Computed values

1. Y4PtGe8 in Pmm2: r²SCAN calculated electronic band gap E_g with SOC included 0.00 eV
2. Hf5Bi in Cmmm: r²SCAN calculated electronic band gap E_g with SOC included 0.00 eV
3. Ta2Rh2In in I4/mmm: r²SCAN calculated electronic band gap E_g with SOC included 0.00 eV
4. Sc2IrGa3 in Fmmm: r²SCAN calculated electronic band gap E_g with SOC included 0.00 eV